Sr2Pt4AgSn3 (space group P-4m2); r²SCAN; calculated Eg: 0.0 eV
Na2ScSbS4 (space group Imma); r²SCAN; energy above the ground-state hull: 38 meV per atom; atomization energy per atom: 3.94 eV per atom; crystallographic density Dx: 3.32 g cm⁻³; formation energy with SOC: -1.371 eV per atom